InSnBi [Pnma]
functional: r2SCAN+rVV10
total spin moment: 0.00 μB/formula unit

KSc3Te4 [P-3m1]
functional: r2SCAN+rVV10
net magnetic moment: 0.00 μB per formula unit

Ga2ZrS4 [No. 156]
functional: r2SCAN+rVV10
magnetic moment per formula unit: 0.00 μB

SrCaAl2Si2N6 [No. 1]
functional: DFT-r2SCAN
total spin moment: 0.00 μB per formula unit

Zr4TiAl3 [No. 69]
functional: DFT-r2SCAN
remark: another spin order may be lower
net magnetisation: 1.46 μB per formula unit

Lu2Os3Be [P63/mmc]
functional: DFT-r2SCAN
magnetic moment: 0.00 μB/formula unit

CrO2 [No. 60]
functional: PW91
total spin moment per formula unit: 2.00 μB

ScVTe4 [No. 187]
functional: PBE+D3(BJ)
remark: another spin order may be lower
total magnetization per formula unit: 0.94 Bohr magnetons

MoAu3P2 [No. 123]
functional: r2SCAN+rVV10
total spin moment: 0.00 μB/formula unit

Co2Ni3 [No. 166]
functional: DFT-r2SCAN
net moment per formula unit: 5.77 μB

CaNpO4 [No. 65]
functional: r2SCAN+U
magnetic moment: 0.00 μB per formula unit

ZrTiN [No. 109]
functional: DFT-r2SCAN
net moment per formula unit: 0.00 μB

CaCo2O3 [No. 59]
functional: DFT-r2SCAN
magnetic moment per formula unit: 0.00 μB

Hf2Ti7VN10 [No. 6]
functional: DFT-r2SCAN
magnetic moment: 0.00 μB per formula unit

Ta6SnTe [No. 63]
functional: DFT-r2SCAN
net magnetic moment: 0.00 μB/formula unit

Ta2NbC2 [No. 15]
functional: DFT-r2SCAN
magnetic moment: 0.00 μB/formula unit